First-principles data

Q: What does DFT (LDA) give for Sb_{Ru} (site 2 of 3) in Ru3Ca2O8 (P1, No. 1) (1 in 6) (remark: doubtful: it includes the strain energy of another functional's geometry)?
A: The substitution energy is -1.06 eV.

Task: estimate the DFT (r2SCAN) result for MgCa2TeO6 (C2/m, No. 12).
Answer: maximum polar LO phonon wavenumber 794 cm-1